1. Ti2PTe (R3m, no. 160): r²SCAN Bader partial charge averaged over Ti sites 1.41 e, Bader partial charge averaged over P sites -1.78 e, Bader partial charge averaged over Te sites -1.03 e
2. MnFeCrO4 (Imma, no. 74): r2SCAN+U OER overpotential 0.83 V, ΔG_O* − ΔG_OH* 1.05 eV, OH* binding free energy ΔG_OH 0.71 eV